Computed values

Crystal & Symmetry & Theory & Remark & Result \\
\hline
Mn5Ga2Sn & I-4m2 & PBEsol & not the ground state & cell volume V 211.4 Å³; number of atoms in the cell 16 \\
HfPt$_{8}$ & I4/mmm & HISS & - & unit cell volume (Z = 2) 277.0 Å³ \\
TlAg$_{2}$AuS$_{2}$ & C2/c & PBEsol & - & unit cell volume 578.8 Å³; number of atoms in the cell 24 \\
YScMnNiIr & P2/c & r2SCAN & - & volume of the conventional unit cell 365.2 Å³; number of formula units Z 4 \\